- C1 Ge1 Si2 in Pm: PET-OMat-S (machine-learned potential) unit cell volume 130.6 Å³, number of atoms in the cell 8
- ScGa3O6 in R-3: DFT (PBEsol) volume of the conventional unit cell (hexagonal axes, 30 atoms) 321.1 Å³
- Ag4 Ca1 Pd1 in F-43m: HSE06 hybrid DFT cell volume 473.2 Å³, number of formula units Z 4, volume per atom 19.72 Å³
- Bi1 Lu1 Pt3 Sn2 Zr2 in Imm2: r2SCAN meta-GGA conventional cell volume (Z = 2) 403.7 Å³
- YIrGa in P-62m: r2SCAN meta-GGA volume of the unit cell (Z = 3) 171.2 Å³
- Ge1 Hf2 N4 in P21/m: DFT (PBEsol) unit cell volume (14 atoms) 202.6 Å³
- S4 Se2 Ti1 Zr1 in Pm: r²SCAN+rVV10 unit cell volume 165.5 Å³, number of formula units Z 1
- ordered In0.75Al0.25P in R3m: GFN1-xTB (tight binding) unit-cell volume (hexagonal axes, 24 atoms) 602.6 Å³
- rutile iron difluoride in P42/mnm: SevenNet-l3i5 (machine-learned potential) conventional cell volume 76.74 Å³, number of atoms in the cell 6, volume per atom 12.79 Å³
- Al1 Mo1 O8 Re1 in P3m1: r2SCAN meta-GGA conventional cell volume 162.4 Å³, number of atoms in the cell 11, volume per atom 14.76 Å³
- CdNi2O4 in I41/amd: HSE06 hybrid DFT unit cell volume 304.9 Å³, number of atoms in the cell 28, volume per atom 10.89 Å³
- Hf2 Nb1 Sb1 in P4/mmm: DFT (PBEsol) volume of the conventional unit cell 80.27 Å³, number of formula units Z 1
- Ga2 Mo6 N9 Na1 in P-6: r2SCAN meta-GGA conventional cell volume 212.8 Å³, number of atoms in the cell 18
- Co1 Mg1 P1 in Pnma: r2SCAN meta-GGA cell volume (Z = 4) 155.8 Å³
- Nb2 S1 Se3 in P3m1: DFT-LDA conventional cell volume 120.7 Å³, number of formula units Z 1
- Pb1 S4 Sn1 Zn2 in Pmmm: PET-OMat-S (machine-learned potential) volume of the conventional unit cell (Z = 1) 172.9 Å³, volume per atom 21.61 Å³
- β-CsSiH3: WC unit-cell volume 193.9 Å³, number of atoms in the cell 10
- CsCl-type YZn: SevenNet-0 (machine-learned potential) conventional cell volume (2 atoms) 45.94 Å³
- B2 Co3 Ta1 in R-3m: DFT (PBE) conventional cell volume (hexagonal axes) 526.5 Å³, number of formula units Z 9
- Ge2 La1 Ni2 in I4/mmm: MACE-MPA-0 (machine-learned potential) unit cell volume 175.4 Å³, number of atoms in the cell 10
- ordered Cd0.25Zn0.75Se in R3m: DFT (PBE) conventional cell volume (hexagonal axes, 24 atoms) 603.0 Å³
- Co1 Mn1 Pd1 Pt1 in P4mm: MACE-MPA-0 (machine-learned potential) (remark: doubtful: it relaxed to a cell whose proportions differ from the given one's by over 8%) unit cell volume (4 atoms) 56.15 Å³, volume per atom 14.04 Å³
- ZrTiPdPtSi2 in I212121: Hartree-Fock volume of the conventional unit cell (24 atoms) 439.9 Å³
- chromous sulfide (CrS) in P63/mmc: DFT-LDA (remark: not the ground state; doubtful: it relaxed to a cell whose proportions differ from the given one's by over 8%) unit cell volume (4 atoms) 47.57 Å³